DFT results

We ran hybrid DFT (HSE06) on LiNbO3-type MnSnO₃ and found that its mean altermagnetic splitting in HSE06 is 0.0352 eV.